First-principles data

formula; space group; method; unit cell volume (Z = 1) [Å³]
Pb3SSeTe; P3m1; MACE-MPA-0 (machine-learned potential); 185.3